Simulation summary

When CaPdC$_2$O$_6$ (R$\bar{3}$) is calculated with r²SCAN, the Néel transition temperature is 27 K, the mean-field critical temperature is 45 K, the θ$_{CW}$ is 42 K, the magnon bandwidth W is 17 meV, the fastest spin-wave speed is 1.0 km s⁻¹ and the spin-wave velocity along the slowest direction is 0.27 km s⁻¹.
We ran r²SCAN on CrInZnS$_4$ (Imma) and found that its Néel transition temperature is 57 K, its mean-field critical temperature is 99 K, its θ$_{CW}$ is 24 K, its magnon bandwidth W is 33 meV, its fastest spin-wave speed is 5.1 km s⁻¹ and its spin-wave velocity along the slowest direction is 2.4 km s⁻¹.
When Gd$_2$O$_6$Se (I$\bar{4}$2m) is calculated with r²SCAN, the Néel transition temperature is 6.1 K, the mean-field critical temperature is 14 K and the θ$_{CW}$ is -20 K.
We ran r2SCAN+U+rVV10 on WRb$_2$SCl$_5$ (I4mm) and found that its Néel transition temperature is 4.3 K, its mean-field critical temperature is 11 K, its θ$_{CW}$ is -7.4 K, its magnon bandwidth W is 6.3 meV and its fastest spin-wave speed is 4.1 km s⁻¹.
We ran r2SCAN+U+rVV10 on PdMnTl$_2$Br$_6$ (C2/m) and found that its Néel transition temperature is 9.1 K, its mean-field critical temperature is 14 K, its θ$_{CW}$ is -7.0 K, its magnon bandwidth W is 1.8 meV, its fastest spin-wave speed is 0.76 km s⁻¹ and its spin-wave velocity along the slowest direction is 0.59 km s⁻¹.
When VNi3Ga2 (P4/mmm) is calculated with r²SCAN, the Néel transition temperature is 124 K, the mean-field critical temperature is 208 K and the magnon bandwidth W is 119 meV.
We ran r²SCAN on NiMg$_3$O$_4$ (Pm$\bar{3}$m) and found that its Néel transition temperature is 474 K, its mean-field critical temperature is 653 K, its θ$_{CW}$ is -669 K, its magnon bandwidth W is 192 meV and its fastest spin-wave speed is 71 km s⁻¹.
We ran r²SCAN on Fe$_2$CaGe$_3$ (Cmcm) and found that its Néel transition temperature is 1000 K, its mean-field critical temperature is 1430 K, its θ$_{CW}$ is 223 K, its magnon bandwidth W is 581 meV, its fastest spin-wave speed is 90 km s⁻¹ and its spin-wave velocity along the slowest direction is 71 km s⁻¹.